Calculated properties

AgInCr<sub>4</sub>Te<sub>8</sub> (F-43m) by r2SCAN+rVV10 -> field gradient Vzz (Ag) 0.00 ×10²¹ V/m², field gradient Vzz (In) 0.00 ×10²¹ V/m², field gradient Vzz (Cr) -1.19 ×10²¹ V/m², field gradient's asymmetry (Cr) 0.00, quadrupole coupling size (Cr) 4.31 MHz, highest NQR line (Cr) 2.16 MHz
IrPd3 (I4/mmm) by r²SCAN -> resistivity times mean free path along worst axis 10.0 ×10⁻¹⁶ Ω m²